| Compound | Space group | Theory | mh* (harmonic average over directions) [m0] |
|---|---|---|---|
| SnPt3S8 | P-3m1 | r²SCAN+D3(BJ) | 1.923 |
| Hf2SnSSe5 | P3m1, #156 | r²SCAN+D3(BJ) | 0.307 |